Calculated properties

r2SCAN meta-GGA run on La2NCl in R-3m finished: reflectance trough wavelength = 430 nm, reflectance R(λ_dip) = 9 %